- CaMo2O8Sr (I-4, no. 82): SCAN strong optical absorption onset E_onset at 10 μm⁻¹ 4.347 eV, R at 589 nm 13.92 %, index of refraction n for 589 nm light 2.190, k (589 nm) 0.000, index of refraction n for 193 nm light 2.101, k (193 nm) 0.640
- CsI3Pb (Cmcm, no. 63), ε_biax = +0.8% in the (001) plane: HSE06 strong optical absorption onset E_onset at 10 μm⁻¹ 3.334 eV, R at 589 nm 15.43 %, index of refraction n for 589 nm light 2.294, k (589 nm) 0.000, index of refraction n for 193 nm light 1.449, k (193 nm) 0.523 [experimental value: unstrained CsI3Pb (phase not stated): refractive index = 2.46 (at 435 nm)]
- orthorhombic perovskite O3ScY, -3% axial strain in the [001] direction: evGW0@r²SCAN strong optical absorption onset E_onset at 10 μm⁻¹ 7.526 eV, R at 589 nm 10.32 %, index of refraction n for 589 nm light 1.946, k (589 nm) 0.000, index of refraction n for 193 nm light 2.303, k (193 nm) 0.000
- K2PdS2 (Cmc2_1, no. 36): r2SCAN strong optical absorption onset E_onset at 10 μm⁻¹ 2.376 eV, R at 589 nm 24.50 %, index of refraction n for 589 nm light 2.938, k (589 nm) 0.240, index of refraction n for 193 nm light 1.577, k (193 nm) 1.010